With PBE, we obtain for rhombohedral Al₂CS [R3m] a unit cell volume (hexagonal axes) of 188.7 Å³, a number of formula units Z of 3 and a volume per atom of 15.72 Å³. With PBE, we obtain for rhombohedral Fe₁₄Cr₃Dy₂P₃ [R3̄m] a conventional cell volume (hexagonal axes, Z = 3) of 918.7 Å³ and a volume per atom of 13.92 Å³. With MACE-MPA-0 (machine-learned potential), we obtain for MgHgZn2S4 [I-42m] a volume of the unit cell of 359.8 Å³ and a number of atoms in the cell of 16. With r2SCAN+rVV10, we obtain for RbCuUTe3 [Cmcm] a volume of the conventional unit cell (24 atoms) of 789.6 Å³. Calculations on orthorhombic RuLa₂Ge [Amm2] with PET-OMat-S (machine-learned potential) yield a unit cell volume (Z = 2) of 205.1 Å³ and a volume per atom of 25.63 Å³. With r2SCAN+rVV10, we obtain for monoclinic Al₂Cs₃As₃ [P2₁/m] a unit cell volume of 501.0 Å³, a number of formula units Z of 2 and a volume per atom of 31.31 Å³. With HSE06, we obtain for orthorhombic Ga₆Co₄TiSc [Amm2] a unit cell volume of 339.2 Å³, a number of atoms in the cell of 24 and a volume per atom of 14.13 Å³. Calculations on Li3Tl [Fm-3m] with LDA yield a unit cell volume of 268.2 Å³ and a number of atoms in the cell of 16. Calculations on cubic Al₁₆Rh₇Hf₆ [Fm3̄m] with r2SCAN yield a volume of the unit cell (Z = 4) of 1824 Å³. Calculations on zinc-blende gallium(III) phosphide with PBE+D3(BJ) yield a cell volume V of 165.3 Å³ and a number of formula units Z of 4. With SevenNet-0 (machine-learned potential), we obtain for tetragonal Mn₂BaNAs [I4mm] a volume of the unit cell of 170.7 Å³ and a number of formula units Z of 2. Calculations on monoclinic MgCuF₅ [P2₁/c] with r2SCAN yield a unit cell volume (Z = 4) of 318.4 Å³ and a volume per atom of 11.37 Å³.